Simulation summary

| Crystal | Space group | Theory | Result |
|---|---|---|---|
| tetragonal CePaN2Se | I4mm, No. 107 | DFT (r2SCAN) | crystal binding energy relative to isolated atoms 6.51 eV per atom; density 8.42 g/cm^3; E_form (SOC) -2.034 eV per atom |
| orthorhombic CuInUSe3 | Cmcm, No. 63 | r2SCAN+rVV10 | crystal binding energy relative to isolated atoms 4.42 eV per atom; density 7.09 g/cm^3; E_form (SOC) -0.931 eV per atom |
| CaCo2In5 | Immm | DFT (r2SCAN) | crystal binding energy relative to isolated atoms 2.99 eV per atom; density 6.96 g/cm^3 |